| Crystal | Space group | Case | Method | Remark | Result |
|---|---|---|---|---|---|
| ordered Hf0.5Zr0.5O2 | - | interstitial argon diffusion, ordered ferroelectric, charge state 0 | HSE06 | r2SCAN's barrier changed by -0.35 eV from the smaller supercell to the larger, so it may not be converged in the cell's size; r2SCAN's value in the smaller cell, where this and the later corrections are taken, differs from the larger cell's by 0.34 eV; this method missed its lab check | migration energy barrier in the [0 0 1] direction 1.52 eV |
| Al2O3 | - | silicon–vacancy pair moving on the aluminum sublattice, corundum, charge state -2 | HSE06 | this method missed its lab check | hopping barrier within the (0 0 1) plane 2.39 eV |
| BN | P63/mmc | Mg migration by the interstitial mechanism, hexagonal, charge +2 | r2SCAN | - | barrier to migration along the (0 0 1) plane 0.84 eV |
| YF3 | Pnma, orthorhombic | interstitial boron diffusion, orthorhombic, charge state -1, unpaired electrons: 2 | HSE06 | In HSE06 the form with 0 unpaired electrons is 0.13 eV lower, and its own barrier is 1.29 eV | barrier to migration along the (1 0 0) plane 1.15 eV |